PBEsol+D3(BJ) gives Cu2HgSiSeS2Te (Cm) (-0.5% [100] uniaxial strain) a computed minimum direct energy gap of 0.474 eV.

HSE06 + spin-orbit coupling predicts that KZnAs (P6_3/mmc) has a Seebeck coefficient S (undoped, DOS scattering, 600 K) of -921 μV/K and a Seebeck coefficient S (undoped, DOS scattering, 900 K) of -635 μV/K.

r²SCAN+rVV10 predicts that cubic GaP(110) with a cubic TiN(100) overlayer (remark: this method failed a lab check: work of separation) has an ideal work of separation of 0.90 J m-2.

r2SCAN gives SrHSeBr (P63mc) an electron band mass of 0.47 m_0.

r²SCAN+rVV10 gives melt-quenched amorphous Ba0.45Zn0.32Si0.23O1.23 (remark: a learned potential made the glass; this method failed its lab check; its conductivities tend to be low) a harmonic (Allen-Feldman) thermal conductivity at 600 K of 0.496 W/m·K.

r²SCAN+rVV10 gives CdI2-type MgI2 a density of states effective mass for electrons of 1.9 m_0, an electron effective density of states (Nc) at 300 K of 6.8e+19 cm^-3, a spacing of the two lowest CBs of 1.33 eV, a hole effective mass mp* of 1.2 m_0, a valence band DOS mass of 2.0 m_0 and an effective density of states for holes at T = 300 K of 7.1e+19 cm^-3.

r²SCAN+rVV10 gives ScIn3S6 (P3m1) a computed energy gap of 1.32 eV.

r2SCAN gives Pd4AgSb (C2/m) a resistivity–mean free path product along the worst axis of 17.6 ×10⁻¹⁶ Ω m².

r2SCAN gives PrAl2Si2 (P-3m1) a ρa(300 K) of 13 uOhm cm and an electrical resistivity along the c axis at 300 K of 91 uOhm cm.

r2SCAN gives Ca4Rh9Ga5 (R-3m) an interband ε2 at 0.5 eV of 74, an interband ε2 at 0.75 eV of 58, an interband ε2 at 1 eV of 46, an interband ε2 at 1.25 eV of 36, an interband ε2 at 1.5 eV of 29 and an interband ε2 at 2 eV of 19.

r2SCAN predicts that a (011) slab of Ba3Sr4O7 (Immm) has a surface energy γ of 0.62 J m-2.

r2SCAN gives YCrS3 (Pnma) an energy above the hull (EAH) of 32 meV per atom, a cohesive energy (E_coh) of 4.99 eV/atom and a volumetric mass density of 4.33 g cm⁻³.

r²SCAN+rVV10 predicts that ZrTeS (P3m1) has an intensity reflection coefficient at 450 nm of 26 %, an intensity reflection coefficient at 550 nm of 39 %, an intensity reflection coefficient at 633 nm of 51 % and an intensity reflection coefficient at 650 nm of 53 %.

r²SCAN+rVV10 gives melt-quenched amorphous Si0.56Al0.3B0.14O1.78 (remark: a learned potential made the glass) a harmonic lattice specific heat CV at 100 K of 0.273 kJ/(kg K), a harmonic lattice specific heat CV at 150 K of 0.429 kJ/(kg K), a harmonic lattice specific heat CV at 200 K of 0.562 kJ/(kg K), a harmonic lattice specific heat CV at 250 K of 0.674 kJ/(kg K), a harmonic lattice specific heat CV at 300 K of 0.768 kJ/(kg K) and a harmonic lattice specific heat CV at 400 K of 0.910 kJ/(kg K).

HSE06 predicts that a randomly substituted solid solution of Zn0.125Mg0.875TiO3 (R-3) has a computed band gap including spin-orbit coupling of 5.15 eV.

r2SCAN predicts that Li2CaHfF8 (I-4) has a Kurtz–Perry effective second-harmonic generation coefficient dKP of 0.15 pm/V, a largest nonlinear optical coefficient d with fundamental and second harmonic polarised in the same direction of 0.20 pm/V and a Miller's delta of 0.077 pm/V.

r2SCAN gives La3Au2Ga4 (C2/m) a Re(ε) at 633 nm of -3.1 and an ε2 at 633 nm of 23.

r²SCAN+rVV10 predicts that C10H4Br4N2 (P-1) has an elastic stiffness C11 of 23.6 GPa, an elastic stiffness C12 of 8.6 GPa, an elastic stiffness C13 of 3.2 GPa, an elastic stiffness C22 of 18.7 GPa, an elastic stiffness C23 of 4.7 GPa and an elastic stiffness C33 of 20.9 GPa.

HSE06 predicts that AlCrTaO6 (P4_2nm) has a computed smallest direct band-gap energy Eg,dir of 1.71 eV and a computed band gap including spin-orbit coupling of 1.69 eV.

r²SCAN+rVV10 gives Fm-3m Pt(111) on Pm-3m Ti3AlC(100), fit 3 an ideal work of separation of 5.17 J m-2, a minimum distance across the interface d_min of 2.41 Å and a ΔΦ (Pt relative to Ti3AlC) of 2.01 eV.

r2SCAN predicts that Ca3Zn4Ge4 (Immm) has an electron occupation of the 3d subshell per zinc atom of 10, an occupied Zn 3d band centre relative to EF of -7.91 eV, an electron occupation of the 4s subshell per germanium atom of 1.6, an occupied Ge 4s band centre relative to EF of -9.03 eV, an electron occupation of the 4p subshell per germanium atom of 4.0 and an occupied Ge 4p band centre relative to EF of -2.92 eV.

PBEsol predicts that K2SrOsO6 (Fm-3m) (remark: doubtful) has a static dielectric constant ε0 of 21.4.

r2SCAN predicts that a (0001) slab of ScRh6P4 (P-6) (top layer Rh3P3, then ScRh3P) has an electron work function of 5.12 eV.

r2SCAN predicts that Fe3Ni (P4/mmm) has a logarithmic derivative of the magnetic moment with respect to volume of 0.51 and a B of 182 GPa.

TM predicts that TiAg (Pmma) has a density of states within about 0.2 eV of the Fermi energy of 0.870 states/eV per atom, an average vF of 3.178 10⁵ m/s, a spin polarisation in the vicinity of the Fermi level of 15.90 % and a largest atomic spin magnetic moment of 0.808 μ_B.

PET-OMat-S (machine-learned potential) gives Y4ZrTa3As4 (C2/m) a GH of 57.00 GPa, a VRH Young's modulus of 144.9 GPa, a frequency of the highest optical mode at Γ in the computed cell of 242.4 1/cm, an enthalpy of mixing ΔH_mix from the I4/mmm end members YZrAs and YTaAs of 8.928 meV per atom, an isotropic Poisson ratio (VRH) of 0.271 and a vL (polycrystal) of 4.617 km s⁻¹.

r²SCAN+rVV10 with HSE06 band edges predicts that nitrogen substituting for selenium in SbSe2 (C2/m) (4i site, fractional coordinates 0.35, 0, 0.4, growth regime where this defect forms most readily) (remark: further charges may be stable) has a defect formation energy ΔHD,q (q = -1, EF = EV) of 3.50 eV.

r²SCAN+rVV10 gives the Cd(0001)/MgF2(110) interface (remark: this method failed a lab check: a work of adhesion's change between two substrates) an ideal work of separation of 0.370 J m-2, an adhesion energy Wad (capped at twice the metal's surface energy) of 0.373 J m-2 and a wetting angle of 101 degrees.

r2SCAN predicts that Er6Cu16Al7 (Fm-3m) has an incompressibility of 106 GPa.

r2SCAN gives the (10-10) surface of SrZn5 (P6/mmm) a surface energy γ of 0.91 J m-2.

r²SCAN+rVV10 gives RbCdGeAs2 (P-1) an electron occupation of the 4p subshell per rubidium atom of 6.0, an occupied Rb 4p band center relative to the valence band maximum of -11.64 eV, an electron occupation of the 4d subshell per cadmium atom of 10, an occupied Cd 4d band center relative to the valence band maximum of -8.58 eV, an electron occupation of the 4s subshell per germanium atom of 1.3 and an occupied Ge 4s band center relative to the valence band maximum of -8.91 eV.

r2SCAN predicts that Al on Zr's site next to La on Hf's site in HfZrO4 (Pc) (an ordered alloy) has a binding energy of the complex for Al(Zr)^{-} + La(Hf)^{-} → (Al(Zr)–La(Hf))^{2-} (> 0 is attractive) of 0.14 eV.